Computed values

- Ba2La4As3O2 (I4/mmm): r2SCAN+rVV10 free-carrier plasma energy without interband screening 2.55 eV, lowest unscreened intraband plasma energy over electric-field directions 0.25 eV, first (lowest) plasmon energy 10.87 eV, solar absorptance α_s (opaque) 65 %, VLT (10 nm film) 61 %, hyperbolic bandwidth 0.09 eV
- SrCoF4 (No. 4): r2SCAN+U maximum local spin magnetic moment μ_spin within a sphere 2.62 Bohr magnetons, stabilization energy of the best altermagnetic state over the best competing magnetic state -16 meV per magnetic atom
- La2NiGeN (No. 11): r2SCAN volume per atom 20.9 Å^3/atom
- Pd2Ge (No. 129): r2SCAN ΔH_f -0.47 eV atom⁻¹